First-principles data

Li2TaNbSe6 (lithium tantalum niobium selenide) in #146; PBEsol; cell volume V (hexagonal axes) 1285 Å³; number of formula units Z 6
Co4SiGe in #123; r2SCAN-L; unit cell volume 75.38 Å³; number of atoms in the cell 6